First-principles data

formula; space group; case; method; remark; result; measured
TlRhSe2; R-3m; -; r2SCAN+rVV10; -; "density 8.65 g/cm³; energy above competing phases 32 meV/atom; cohesive energy 3.86 eV/atom; states at Fermi level 0.31 per eV per atom"; -
AlO(OH); Pmn2_1; -; HSE06+D3; -; net moment 0.0 μB per atom; -
3R-CaSi2; R-3m; +2.4% uniaxial strain along [1-100], other dimensions held; DFT-PBE; -; "density of states within about 0.2 eV of the Fermi level 0.235 states/eV per atom; mean Fermi velocity 4.124 10⁵ m/s; Drude plasma energy (mean over directions) 2.484 eV; resistivity times mean free path, ρλ (mean over directions) 39.12 10⁻¹⁶ Ω m²"; -
Pb2ZrTiO6; Amm2; -; DFT-HSE06; doubtful: the step to a band edge, which was taken from another method's bands, may not hold here; calculated band gap 3.7 eV; -
CuCl; Pa-3; -; r2SCAN+rVV10; -; energy of formation -0.6 eV per atom; CuCl (cubic, F-43m): formation enthalpy -0.705 eV/atom
NaInSe2; R-3m; -; HSE06@PBE; -; calculated smallest direct gap 2.066 eV; -
rock salt NiH (001); -; slab thickness = 9.3 Å; DFT-PBEsol; doubtful; density of states within about 0.2 eV of the Fermi level 0.540 states/eV per atom; -
TiVP; P-62m; -; DFT-r2SCAN; -; "density 5.26 g/cm³; energy above competing phases 69 meV/atom; cohesive energy 5.36 eV/atom; states at Fermi level 0.31 per eV per atom"; -
BaGd2Th2O8; R-3m; -; DFT-HSE06; -; calculated band gap 4.8 eV; -
MnTcBr4Cl2; C2; -; r2SCAN+U; -; volume 29 Å³ per atom; -
ordered Sn0.5Ge0.25Si0.25; P-4m2; -; DFT-PBEsol; -; energy of formation 0.1 eV per atom; -
In4P3As; P-43m; -; DFT (LDA); -; calculated smallest direct gap 0.336 eV; -
FeB-type HfSi (100); -; slab thickness = 13.8 Å; RPBE; doubtful: it includes the strain energy of another functional's geometry; surface energy 2.4 J/m²; -
Mg2Co3O8; P-1; -; r2SCAN+U; -; "largest atomic moment 0.90 μB; magnetisation 0.00 T; lead of parallel spins over the best other order -4 meV per magnetic atom"; -
Ba3ZrO5; Immm; -; DFT-r2SCAN; -; energy of formation -3.2 eV per atom; -
Ti2InN MAX phase; -; -; DFT-PBE; -; "density 6.41 g/cm³; energy above competing phases -68 meV/atom; cohesive energy 5.61 eV/atom; states at Fermi level 0.64 per eV per atom"; density 6.54 g/cm³ (theoretical density from lattice parameters)